Computed values

V$_{2}$Mo$_{2}$S$_{4}$Te$_{3}$Se (Pm)
functional: r2SCAN+D3(BJ)
remark: another spin order may be lower
net magnetic moment: 1.83 μB/formula unit

CrO(OH) (chromium oxyhydroxide) (Pmn2$_{1}$)
functional: r2SCAN+U
M$_{tot}$ per f.u.: 0.00 μB

PdPtZn$_{2}$ (P4/mmm)
functional: r²SCAN
net magnetic moment: 0.00 μB/formula unit

Y3Ge7 (Cmmm)
functional: r²SCAN
total magnetization: 0.00 μB per formula unit

LaY$_{3}$Rh$_{3}$PtSbTe$_{3}$ (R3m)
functional: r2SCAN+rVV10
magnetic moment: 0.00 μB/formula unit

TiZr2V (F-43m)
functional: r²SCAN
remark: doubtful; another spin order may be lower
net moment per formula unit: 0.68 μB

CrMn$_{2}$As$_{4}$ (C2/m)
functional: r²SCAN
total magnetic moment: 8.46 μB/formula unit

Rb2MnI4 (I4/mmm)
functional: LMBJ
magnetic moment: 0.00 μB/formula unit

BaCuSb (P6$_{3}$/mmc)
functional: HSEsol
total spin moment: 0.00 μB/formula unit

RuCo$_{3}$Ni$_{2}$ (P3m1)
functional: PBEsol
remark: another spin order may be lower
total magnetic moment: 5.67 μB/formula unit

Sc$_{3}$BeB$_{4}$C (P-6)
functional: r2SCAN+rVV10
magnetic moment: 0.00 μB/formula unit

Y$_{2}$V$_{3}$O$_{9}$ (P2$_{1}$)
functional: r2SCAN+U
total magnetic moment: 3.00 μB/formula unit